DFT results

## rubidium beryllium phosphate (space group No. 33)
DFT (r2SCAN) results
unit cell volume: 371.3 Å³
number of atoms in the cell: 28

## WCu₃ intermetallic (space group No. 25)
MACE-MPA-0 (machine-learned potential) results
cell volume V: 52.42 Å³
number of formula units Z: 1

## YFe₇Al₅ intermetallic (space group No. 44)
DFT (r2SCAN) results
volume of the unit cell (Z = 2): 366.1 Å³
volume per atom: 14.08 Å³

## AgTiO(BO₃) (space group No. 173)
DFT (r2SCAN) results
volume of the conventional unit cell: 183.1 Å³
number of atoms in the cell: 14

## Mn₇O₈ (manganese oxide) (space group No. 225)
hybrid DFT (HSE06) results
volume of the conventional unit cell (60 atoms): 673.8 Å³

## Hf2In2N (space group P-3m1)
DFT (r2SCAN) results
volume of the unit cell: 90.90 Å³
number of formula units Z: 1
volume per atom: 18.18 Å³

## BaNiGaF₇ (barium nickel gallium fluoride) (space group No. 15)
PBE+U results
conventional cell volume: 556.0 Å³
number of formula units Z: 4

## Al3C2 (space group P-3m1)
DFT (r2SCAN) results
volume of the conventional unit cell: 57.55 Å³
number of formula units Z: 1

## Pb₅C₃ (lead carbide) (space group No. 25)
DFT (PBE) results
cell volume (Z = 1): 190.5 Å³

## RbDyMo₂O₈ (rubidium dysprosium molybdenum oxide) (space group No. 164)
DFT (r2SCAN) results
volume of the conventional unit cell (Z = 1): 237.8 Å³

## Sr₂Ag₂Al intermetallic (space group No. 71)
PET-OMAD-S (machine-learned potential) results
unit cell volume: 261.5 Å³
number of atoms in the cell: 10

## shandite Ni₃Pb₂S₂
SevenNet-0 (machine-learned potential) results
unit cell volume (hexagonal axes, Z = 3): 382.9 Å³

## CaNiBN (space group P4/nmm)
DFT (r2SCAN) results
volume of the unit cell (Z = 2): 93.20 Å³

## Mg₅Pt₄Sn intermetallic (space group No. 123)
DFT (r2SCAN) results
conventional cell volume: 169.6 Å³
number of formula units Z: 1
volume per atom: 16.96 Å³

## K₂CdSnS₄ (potassium cadmium tin sulfide) (space group No. 82)
DFT (PBEsol) results
unit cell volume (16 atoms): 450.8 Å³
volume per atom: 28.17 Å³

## Au₇Cu intermetallic (space group No. 69)
DFT (r2SCAN) results
cell volume V: 540.3 Å³
number of atoms in the cell: 32
volume per atom: 16.88 Å³